{"formula": "BaAu2O4", "sg": "I41/a", "xc": "r2SCAN", "isochoric heat capacity (50 K) [J/(mol K)]": 37.1, "isochoric heat capacity (100 K) [J/(mol K)]": 72.1, "isochoric heat capacity (200 K) [J/(mol K)]": 114.8, "isochoric heat capacity (298 K) [J/(mol K)]": 139.3, "isochoric heat capacity (600 K) [J/(mol K)]": 163.8, "isochoric heat capacity (1000 K) [J/(mol K)]": 170.8}
{"formula": "CaGeO3 perovskite", "sg": "Pnma", "xc": "r2SCAN", "isochoric heat capacity (50 K) [J/(mol K)]": 7.5, "isochoric heat capacity (100 K) [J/(mol K)]": 33.0, "isochoric heat capacity (200 K) [J/(mol K)]": 74.0, "isochoric heat capacity (298 K) [J/(mol K)]": 95.0, "isochoric heat capacity (600 K) [J/(mol K)]": 115.5, "isochoric heat capacity (1000 K) [J/(mol K)]": 121.0}
{"formula": "In2Te5", "sg": "I4/m", "xc": "r²SCAN+rVV10", "isochoric heat capacity (50 K) [J/(mol K)]": 95.9, "isochoric heat capacity (100 K) [J/(mol K)]": 144.2, "isochoric heat capacity (200 K) [J/(mol K)]": 165.9, "isochoric heat capacity (298 K) [J/(mol K)]": 170.8, "isochoric heat capacity (600 K) [J/(mol K)]": 173.6, "isochoric heat capacity (1000 K) [J/(mol K)]": 174.3}
{"formula": "K2SmMoO4(PO4)", "sg": "Ibca", "xc": "r2SCAN", "isochoric heat capacity (50 K) [J/(mol K)]": 66, "isochoric heat capacity (100 K) [J/(mol K)]": 133, "isochoric heat capacity (200 K) [J/(mol K)]": 202, "isochoric heat capacity (298 K) [J/(mol K)]": 240, "isochoric heat capacity (600 K) [J/(mol K)]": 292, "isochoric heat capacity (1000 K) [J/(mol K)]": 311}